First-principles data

According to r2SCAN, tetragonal HgLiO (I4/mmm, No. 139) has a unit cell volume of 204.1 Å³, a number of atoms in the cell of 12 and a volume per atom of 17.01 Å³. At the optB88-vdW level, tetragonal molybdenum mononitride (I4/mmm, No. 139) shows a unit cell volume (8 atoms) of 94.63 Å³. According to TPSS, trigonal CSi3 (P3m1, No. 156) has a unit cell volume (4 atoms) of 58.77 Å³. At the HISS level, Pb2MgSn2S5 (R-3m) shows a unit cell volume (hexagonal axes) of 716.9 Å³ and a number of formula units Z of 3. According to HSE03, rhombohedral Ni4CaO8 (R-3m, No. 166) has a unit cell volume (hexagonal axes, Z = 3) of 462.9 Å³ and a volume per atom of 11.87 Å³. At the PBE+U level, orthorhombic Fe4Eu3Ge4 (Immm, No. 71) shows a unit cell volume of 425.9 Å³ and a number of formula units Z of 2. At the PBEsol level, rhombohedral CoAuO2 (R-3m, No. 166) shows a unit cell volume (hexagonal axes) of 129.4 Å³ and a number of atoms in the cell of 12. At the r2SCAN level, Ba2Au7Al12 (P-6) shows a unit cell volume (21 atoms) of 403.4 Å³. At the r2SCAN level, tetragonal AuNiTa2 (P4mm, No. 99) shows a unit cell volume of 63.60 Å³, a number of atoms in the cell of 4 and a volume per atom of 15.90 Å³. According to r2SCAN+U, VReCl6 (R3) has a unit cell volume (hexagonal axes) of 589.0 Å³, a number of formula units Z of 3 and a volume per atom of 24.54 Å³. At the PBEsol level, orthorhombic Ga2ScY5O2 (Amm2, No. 38) shows a unit cell volume (Z = 2) of 394.1 Å³. According to r2SCAN-L, tetragonal NiFeCaSi2 (I-4m2, No. 119) has a unit cell volume of 150.2 Å³, a number of atoms in the cell of 10 and a volume per atom of 15.02 Å³. According to HSE06, TiNbMoZn (P4mm) has a unit cell volume of 64.11 Å³ and a number of formula units Z of 1. At the MACE-MPA-0 (machine-learned potential) level, tetragonal SnHf3O8 (P-4m2, No. 115) shows a unit cell volume of 136.3 Å³, a number of formula units Z of 1 and a volume per atom of 11.35 Å³. At the r2SCAN level, orthorhombic AlLa3Ge (Pmc21, No. 26) shows a unit cell volume (Z = 2) of 301.4 Å³. According to PBEsol, Co2PAs (P-6m2) has a unit cell volume (4 atoms) of 49.51 Å³.